Calculated properties

PET-OMAD-S (machine-learned potential) run on BeMgO2 (Pmc2_1) finished: unit cell volume = 73.45 Å³, number of formula units Z = 2, volume per atom = 9.182 Å³
r2SCAN run on Sn2Se3S (R-3m) finished: unit-cell volume (hexagonal axes) = 948.3 Å³, number of formula units Z = 6
LDA run on CaPdAs (P-6m2) finished: cell volume V = 59.10 Å³, number of formula units Z = 1, volume per atom = 19.70 Å³
r2SCAN+U run on MnPb2O6 (P4_2/mnm) finished: unit cell volume = 221.9 Å³, number of atoms in the cell = 18, volume per atom = 12.33 Å³
r2SCAN run on InCu2 (Cmcm) finished: conventional cell volume = 179.8 Å³, number of formula units Z = 4, volume per atom = 14.99 Å³
PBEsol run on Rb7CsTe4 (Pm) finished: unit cell volume (12 atoms) = 546.6 Å³
HSE06 run on Ir3CoTi4Ge4 (Pm) finished: volume of the unit cell (Z = 1) = 176.4 Å³
SCAN run on carlinite (thallium(I) sulfide) finished: unit-cell volume (hexagonal axes, Z = 27) = 2437 Å³, volume per atom = 30.09 Å³
r2SCAN run on O-form diphosphorus pentoxide finished: volume of the unit cell = 708.4 Å³, number of formula units Z = 8, volume per atom = 12.65 Å³
PBE run on In3AlMg2S8 (R-3m) finished: unit cell volume (hexagonal axes) = 927.1 Å³, number of formula units Z = 3
r2SCAN+U run on NiAsO2 (R-3m) finished: cell volume (hexagonal axes, Z = 3) = 137.3 Å³, volume per atom = 11.44 Å³
r2SCAN+rVV10 run on W4SSe7 (P3m1) finished: cell volume = 245.1 Å³, number of formula units Z = 1
SevenNet-l3i5 (machine-learned potential) run on Sr2ZrSnO6 (P4/mmm) finished: unit cell volume = 143.3 Å³, number of atoms in the cell = 10
r2SCAN run on In10ZnAgS16 (P-4m2) finished: conventional cell volume (28 atoms) = 643.2 Å³, volume per atom = 22.97 Å³
SevenNet-0 (machine-learned potential) run on cubic perovskite cesium lead chloride finished: unit cell volume = 189.2 Å³, number of atoms in the cell = 5, volume per atom = 37.84 Å³
r2SCAN run on GaIr2Mn2Ti2Ge (P-4m2) finished: cell volume V = 115.0 Å³, number of formula units Z = 1, volume per atom = 14.37 Å³